Computed values

As measured, Mn2S3O12 (phase not stated) has a density of 3.24 g/cm³ (specific gravity). We ran r2SCAN+U on Mn2S3O12 [C2] and found that its density is 3.21 g cm⁻³. We ran vdW-DF-cx on MgAcI [P-3m1] and found that its density is 5.34 g cm⁻³ and its total density of states (TDOS) at EF is 0.71 per eV per atom. We ran r2SCAN on Sn2Ti2K2O7 [P-3m1] and found that its density is 3.67 g cm⁻³, its energy above the lowest-energy combination of other phases is -12 meV per atom and its atomization energy per atom is 5.35 eV per atom. As measured, Ni2La3B2N3 (I4/mmm) has a density of 6.942 g/cm³ (tetragonal, calculated from X-ray cell). When Ni2La3B2N3 [I4/mmm] is calculated with PBE, the density is 7.00 g cm⁻³, the energy above the lowest-energy combination of other phases is 7 meV per atom, the atomization energy per atom is 6.07 eV per atom and the total density of states (TDOS) at EF is 0.42 per eV per atom. We ran r2SCAN on Be3Pd2Os2 [I4/mmm] and found that its density is 12.83 g cm⁻³, its atomization energy per atom is 5.50 eV per atom and its total density of states (TDOS) at EF is 0.35 per eV per atom. We ran rev-vdW-DF2 on SnBi2Se4 [R-3m] and found that its density is 7.09 g cm⁻³ and its energy above the lowest-energy combination of other phases is -1 meV per atom. We ran PBEsol on YCdSn [Pnma] and found that its density is 7.29 g cm⁻³ and its total density of states (TDOS) at EF is 0.62 per eV per atom. We ran r2SCAN+rVV10 on Li3Y2As2P [R3m] and found that its density is 4.24 g cm⁻³, its energy above the lowest-energy combination of other phases is 16 meV per atom and its atomization energy per atom is 4.23 eV per atom.